r2SCAN+rVV10 run on GeP2Se6 in R3 finished: vibrational entropy at 50 K = 46.8 J/(mol K), vibrational entropy at 100 K = 122.4 J/(mol K), vibrational entropy at 200 K = 236.7 J/(mol K), vibrational entropy at 298 K = 315.0 J/(mol K), vibrational entropy at 600 K = 464.4 J/(mol K), vibrational entropy at 1000 K = 576.9 J/(mol K)
r²SCAN run on Ba2CuF6 in Cmce finished: molar heat capacity at constant volume at 50 K = 57.6 J/(mol K), molar heat capacity at constant volume at 100 K = 122.4 J/(mol K), molar heat capacity at constant volume at 200 K = 180.9 J/(mol K), molar heat capacity at constant volume at 298 K = 201.6 J/(mol K), molar heat capacity at constant volume at 600 K = 218.7 J/(mol K), molar heat capacity at constant volume at 1000 K = 222.3 J/(mol K)
r²SCAN run on Y2Au3Zn6 in No. 189 finished: E above hull = 61 meV atom⁻¹, energy of cohesion = 2.95 eV atom⁻¹, density of states at the Fermi energy = 0.50 per eV per atom, unenhanced Sommerfeld coefficient γ = 13.1 mJ/(mol K²), ρ = 9.36 g cm⁻³, formation enthalpy with spin-orbit coupling = -0.486 eV atom⁻¹
r2SCAN+rVV10 run on YMgBi2 in No. 129 finished: E above hull = 111 meV atom⁻¹, energy of cohesion = 3.40 eV atom⁻¹, density of states at the Fermi energy = 0.27 per eV per atom, unenhanced Sommerfeld coefficient γ = 2.60 mJ/(mol K²), ρ = 7.98 g cm⁻³, formation enthalpy with spin-orbit coupling = -0.556 eV atom⁻¹